crystal & space group & functional & volume of the conventional unit cell [Å³] & number of atoms in the cell & volume per atom [Å³] \\
\hline
LuScO3 & P21/m & r²SCAN+rVV10 & 118.1 & 10 & 11.81 \\